First-principles data

r²SCAN+rVV10 predicts that (ClO$_{2}$)GeF$_{5}$ [C222$_{1}$] (remark: has imaginary modes; without LO-TO splitting) has a highest-frequency Γ mode without LO–TO splitting of 1367 cm⁻¹.

r²SCAN+rVV10 predicts that Nb(110)/1L MoSi$_{2}$N$_{4}$ has a work per unit area to rigidly separate the interface of 0.483 J/m², a WF of the contact of 4.656 eV and a vacuum level (VL) shift due to the added sheet of -1.068 eV.

r²SCAN + spin-orbit coupling predicts that hole carriers in Ag$_{2}$GeTeO$_{6}$ [R3] (remark: The undoped crystal's own electrons and holes change the coefficient by 10 μV/K or more up to 10¹⁸ per cm³ at 600 K and up to 10¹⁹ at 900 K, and the second set's often at heavier doping and lower temperature too. Those values, of which some even have their sign reversed, hang on the gap, and on giving electrons and holes the same relaxation time. r2SCAN usually makes a gap too narrow. HSE06 gives these bands a gap of 1.97 eV) has a max. power factor/τ (T = 300 K) of 32 ×10¹⁰ W/(m K² s), a max. power factor/τ (T = 600 K) of 48 ×10¹⁰ W/(m K² s) and a max. power factor/τ (T = 900 K) of 49 ×10¹⁰ W/(m K² s).

TASK gives As4S2TeSeCl4 [Cm] a hole eff. mass (directional harmonic avg.) of 1.553 mₑ.

r²SCAN+U gives ZnCoGeO$_{4}$ [P4$_{1}$22] an elastic constant C$_{11}$ of 320 GPa, an elastic constant C$_{12}$ of 106 GPa, an elastic constant C$_{13}$ of 150 GPa, an elastic constant C$_{33}$ of 237 GPa, an elastic constant C$_{44}$ of 101 GPa and an elastic constant C$_{66}$ of 54.3 GPa.

DFT-r2SCAN predicts that ordered NaLiSe$_{0.5}$S$_{0.5}$ [P4mm] has a ⟨V$_{Bader}$⟩(Na) of 9.9 Å³, a ⟨V$_{Bader}$⟩(Li) of 3.5 Å³, a ⟨V$_{Bader}$⟩(Se) of 44.2 Å³ and a ⟨V$_{Bader}$⟩(S) of 40.9 Å³.

DFT-HSE06 predicts that C on B's site next to Si on B's site in BN [F-43m] has an E$_{b}$ (Fermi level at the valence band maximum, positive means attraction) of -0.82 eV, an E$_{b}$ (Fermi level in the middle of the gap, positive means attraction) of -0.82 eV, an E$_{b}$ (Fermi level at the conduction band minimum, positive means attraction) of 1.82 eV and an E$_{b}$ (neutral pair from neutral constituents, positive means attraction) of 2.68 eV.

r²SCAN+rVV10 gives C$_{14}$H$_{12}$N$_{2}$O$_{4}$Pb [P-1] an average volume per atom of 9.8 Å^3/atom.

r²SCAN+rVV10 predicts that P2TeS6 [R3] has a ΔE$_{f}$ of -0.17 eV atom⁻¹.

DFT-r2SCAN gives C49 HfGe$_{2}$ a d$_{max}$ from Hf to its first coordination shell of 3.127 Å.

time-dependent r²SCAN gives OsTc$_{7}$N$_{4}$ [R3m] a TDDFT principal electron energy-loss peak position of 30.4 eV.

DFT-r2SCAN predicts that MgTiNi$_{2}$Sb$_{2}$ [I-42d] (T/K = 300) has a cubic anharmonic force as a percentage of the harmonic force at classical thermal displacements of 15, a percentage of the inverse lifetime of heat-carrying phonons due to four-phonon collisions of 3 and a 100 × κ$_{C}$/(κ$_{P}$ + κ$_{C}$) of 3.

DFT-r2SCAN gives the (110) face of AgAuPdSn [F-43m] (13.8 Å thin film) (remark: doubtful: the cells may differ in a second way, such as a distortion that only some of them made, so their differences needn't come from the stated change) an E$_{surf}$ of 0.74 J/m².

r²SCAN with HSE06 band edges predicts that interstitial Sr in orthorhombic SrSnO$_{3}$ [Pnma] (optimal growth conditions for forming the defect) (remark: further charges may be stable) has a defect formation energy with E$_{F}$ halfway between the VBM and CBM of 3.59 eV.

DFT-r2SCAN predicts that V$_{4}$CrAl$_{3}$ [Pmmm] has a V 3d partial density of states at the Fermi level per eV per V atom of 0.80, a Cr 3d partial density of states at the Fermi level per eV per Cr atom of 0.83 and an Al 3p partial density of states at the Fermi level per eV per Al atom of 0.16.

EAM (force field) gives A15 Mo3Al [Pm-3n] (-1% uniaxial strain along [111]) an average volume per atom of 16.4 Å^3/atom.

DFT-r2SCAN gives NdRuAsO [P4/nmm] an ω$_{p}$ of 2.67 eV, a root mean square (RMS) electron velocity on the Fermi surface of 4.59 ×10⁵ m/s, a product of electrical resistivity ρ and carrier mean free path λ of 33.4 ×10⁻¹⁶ Ω m², a plasma frequency along the direction where it is lowest of 0.35 eV, a largest intraband plasma frequency of 3.26 eV and an electrical resistivity times electron mean free path (ρ·λ) for transport along the best axis of 22.4 ×10⁻¹⁶ Ω m².

DFT-r2SCAN gives LaCu$_{4}$As$_{3}$ [P4/mmm] a worst-axis resistivity scaling figure of merit ρ$_{0}$ × λ of 18.7 ×10⁻¹⁶ Ω m².

r²SCAN+rVV10 gives the (010) face of NbS$_{4}$ [C2/c] (S termination above 2 S, from the bulk band edges) a surface electron affinity χ of 3.55 eV.

r²SCAN+rVV10 gives Y$_{2}$ScSb$_{3}$ [C2/m] a 4d-projected electron count per Y site in the occupied bands of 2.0, a 3d-projected electron count per Sc site in the occupied bands of 1.7, a Sc 3d-band center vs. E$_{F}$ (occupied states) of -2.07 eV, a 5s-projected electron count per Sb site in the occupied bands of 1.5, a Sb 5s-band center vs. E$_{F}$ (occupied states) of -9.19 eV and a 5p-projected electron count per Sb site in the occupied bands of 3.9.

DFT-r2SCAN predicts that KLaGe2O6 [Imm2] (remark: doubtful) has a hole eff. mass (directional harmonic avg.) of 1.115 mₑ.

r²SCAN+rVV10 gives rock-salt NbN(100)/MgV$_{2}$O$_{6}$(201) a shortest interfacial contact distance of 1.90 Å and a dipole potential step across the interface of -2.84 eV.

r²SCAN+rVV10 predicts that Pt$_{3}$Sn(111)/1L SnS$_{2}$ has a work per unit area to rigidly separate the interface of 1.201 J/m², an interfacial spacing of 2.334 Å, a WF of the contact of 5.188 eV and a vacuum level (VL) shift due to the added sheet of -0.067 eV.

DFT-r2SCAN gives Ca$_{2}$YZrAs$_{4}$ [P2/m] an unscreened Drude plasma energy of 2.87 eV, an unscreened plasma energy (minimum over polarisation directions) of 2.31 eV, a ħω of the lowest plasmon of 16.10 eV, an α$_{s}$ (opaque sample) of 61 %, a daylight transmission at 10 nm thickness of 44 % and a width of the photon-energy range with hyperbolic dispersion of 0.00 eV.